{"formula": "Li4MgP2", "sg": "R-3m", "xc": "MACE-MPA-0 (machine-learned potential)", "volume of the conventional unit cell (hexagonal axes) [Å³]": 404.7, "number of atoms in the cell": 21}
{"formula": "La3SnTe2", "sg": "C2/c", "xc": "r2SCAN+rVV10", "volume of the conventional unit cell (Z = 4) [Å³]": 827.8}
{"formula": "CrVO4-type FeVO4", "xc": "MACE-MPA-0 (machine-learned potential)", "volume of the conventional unit cell [Å³]": 304.8, "number of formula units Z": 4}
{"formula": "KLaYPt6", "sg": "P-3m1", "xc": "r2SCAN", "volume of the conventional unit cell (Z = 2) [Å³]": 351.4, "volume per atom [Å³]": 19.52}
{"formula": "ZnSi3P2", "sg": "I-4", "xc": "LAK", "volume of the conventional unit cell [Å³]": 1190, "number of atoms in the cell": 60}
{"formula": "Au6BSn2", "sg": "Fm-3m", "xc": "AM05", "volume of the conventional unit cell [Å³]": 640.2, "number of formula units Z": 4}
{"formula": "SbNiO3", "sg": "R3", "xc": "PBE+U", "volume of the conventional unit cell (hexagonal axes, 30 atoms) [Å³]": 358.8}
{"formula": "WZrS2Se2", "sg": "Pm", "xc": "r2SCAN+D3(BJ)", "volume of the conventional unit cell (Z = 2) [Å³]": 256.2, "volume per atom [Å³]": 21.35}
{"formula": "Cu7Hg2Ga7Cl32", "sg": "P1", "xc": "r2SCAN", "volume of the conventional unit cell (48 atoms) [Å³]": 1276}
{"formula": "Te5Se", "sg": "P1", "xc": "PBEsol", "volume of the conventional unit cell (Z = 1) [Å³]": 183.5, "volume per atom [Å³]": 30.59}
{"formula": "Ni3InN", "sg": "Pm-3m", "xc": "MACE-MPA-0 (machine-learned potential)", "volume of the conventional unit cell (5 atoms) [Å³]": 58.48}
{"formula": "CsCoCl3", "sg": "P63/mmc", "xc": "r2SCAN+rVV10", "volume of the conventional unit cell (Z = 2) [Å³]": 261.9}
{"formula": "ZnAlB4", "sg": "Immm", "xc": "PBEsol+D3", "volume of the conventional unit cell [Å³]": 102.4, "number of formula units Z": 2}
{"formula": "fluorite-type Al2Cu", "sg": "Fm-3m", "xc": "LDA", "volume of the conventional unit cell [Å³]": 182.8, "number of atoms in the cell": 12, "volume per atom [Å³]": 15.23}
{"formula": "Mg2Cd4SeTe5", "sg": "P3m1", "xc": "r2SCAN", "volume of the conventional unit cell [Å³]": 402.9, "number of atoms in the cell": 12}
{"formula": "RuIrTaSe6", "sg": "Cm", "xc": "r2SCAN+rVV10", "volume of the conventional unit cell (126 atoms) [Å³]": 2568}